Computed values

According to PBE, Ga₂GeSiO₇ in Cm has a cell volume (22 atoms) of 252.4 Å³.
At the r²SCAN+rVV10 level, Sr₇In₃N₂ (strontium indium nitride) in Cmmm shows a cell volume of 707.8 Å³, a number of formula units Z of 2 and a volume per atom of 29.49 Å³.
At the r²SCAN level, Mn₃Ge₂As in Cmcm shows a cell volume (Z = 4) of 396.2 Å³.
At the PBE0 level, ZrSe3 in P21/m shows a cell volume (8 atoms) of 206.2 Å³.
At the vdW-DF3-opt1 level, CaMgBiI in R-3m shows a cell volume (hexagonal axes, 24 atoms) of 804.1 Å³ and a volume per atom of 33.51 Å³.
At the r²SCAN level, ordered PbS₀.₂₅Se₀.₇₅ in C2/m shows a cell volume of 460.3 Å³, a number of atoms in the cell of 16 and a volume per atom of 28.77 Å³.
At the r²SCAN level, BaVAs2O8 in C2/m shows a cell volume (Z = 2) of 346.2 Å³ and a volume per atom of 14.43 Å³.
At the OFR2 level, Sr₂TiAlO₆ (strontium titanium aluminum oxide) in Fm3̄m shows a cell volume of 454.8 Å³ and a number of formula units Z of 4.
At the PBE0 level, LiAlH₄ (lithium aluminum hydride) in I4₁/a shows a cell volume (24 atoms) of 211.2 Å³.
At the r²SCAN level, Cu₃AgZn₂Sn₂S₈ in P1 shows a cell volume (16 atoms) of 330.7 Å³.
According to rigid-ion Morse (force field), MgZn4O5 in I-4m2 has a cell volume of 234.9 Å³ and a number of formula units Z of 2.
At the PBE level, Sb₂TiScO₆ in Pmm2 shows a cell volume (10 atoms) of 141.2 Å³ and a volume per atom of 14.12 Å³.
According to HSE06, SiO₂ in I4/m has a cell volume (Z = 8) of 224.5 Å³ and a volume per atom of 9.353 Å³.
At the PBEsol level, the Ru-Co-Pt-Al compound RuCo₂Pt₂Al₅ in Amm2 shows a cell volume (Z = 2) of 257.3 Å³.
According to r²SCAN, KZnAs (potassium zinc arsenide) in P6̄m2 has a cell volume of 79.11 Å³ and a number of atoms in the cell of 3.
According to r²SCAN, the Sr-Pt-Cu compound Sr₃PtCu in P2₁/m has a cell volume of 328.0 Å³ and a number of atoms in the cell of 10.
At the PBEsol level, Mg2Cd3S5 in R-3m shows a cell volume (hexagonal axes) of 563.9 Å³ and a number of atoms in the cell of 30.
At the r²SCAN level, CsNdTe₂ (cesium neodymium telluride) in R3̄m shows a cell volume (hexagonal axes, 12 atoms) of 505.7 Å³.
At the LDA level, V₂C (vanadium carbide) in Pbcn shows a cell volume of 124.4 Å³ and a number of formula units Z of 4.
At the PET-OMAD-S (machine-learned potential) level, PbCN₂ in R3̄m shows a cell volume (hexagonal axes, Z = 3) of 205.9 Å³.
At the SevenNet-l3i5+D3(BJ) (machine-learned potential) level, LiAg₇O₄ (lithium silver oxide) in C2/m (remark: doubtful: it relaxed to a cell whose proportions differ from the given one's by over 8%) shows a cell volume of 412.6 Å³ and a number of atoms in the cell of 24.
According to r²SCAN, Cu₅O₂(PO₄)₂ in P1̄ has a cell volume of 193.6 Å³ and a number of atoms in the cell of 17.
According to r²SCAN, Tl3MoO3F3 in R3 has a cell volume (hexagonal axes) of 551.4 Å³ and a number of formula units Z of 3.
At the PBE level, B2 CoAl in Pm-3m shows a cell volume (2 atoms) of 23.33 Å³.